First-principles data

| Crystal | Symmetry | Functional | Result |
|---|---|---|---|
| Tl3AgNa2S6 | C2/m | DFT-HSE06 | volume of the unit cell 521.2 Å³; number of formula units Z 2 |
| Ti2Y2KO5S2 | P4/mmm | DFT-r2SCAN | volume of the unit cell (12 atoms) 204.1 Å³ |